Simulation summary

When monoclinic BNH (space group Cm) is calculated with r2SCAN+D4, the volume of the conventional unit cell is 107.3 Å³, the number of atoms in the cell is 12 and the volume per atom is 8.940 Å³.